Calculated properties

r2SCAN + spin-orbit coupling run on beta-Rb2C2O4, electrons in the conduction band finished: maximum power factor per unit relaxation time (PF/τ) at 300 K = 5.0 ×10¹⁰ W/(m K² s), maximum power factor per unit relaxation time (PF/τ) at 600 K = 12 ×10¹⁰ W/(m K² s), maximum power factor per unit relaxation time (PF/τ) at 900 K = 18 ×10¹⁰ W/(m K² s)
r2SCAN + spin-orbit coupling run on sphalerite ZnTe, electrons in the conduction band finished: maximum power factor per unit relaxation time (PF/τ) for Seebeck magnitudes ≥ 100 μV/K at 300 K = 1.3 ×10¹⁰ W/(m K² s), maximum power factor per unit relaxation time (PF/τ) for Seebeck magnitudes ≥ 100 μV/K at 600 K = 41 ×10¹⁰ W/(m K² s)